First-principles data

Cu6FeMnSc8 in Fmmm, no. 69 was studied in PET-OMat-S (machine-learned potential), where its unit cell volume equals 1083 Å³ and its number of formula units Z equals 4.

Within r2SCAN, lithium zinc vanadate in Cmcm, no. 63 is found to have a conventional cell volume of 313.9 Å³ and a number of atoms in the cell of 28.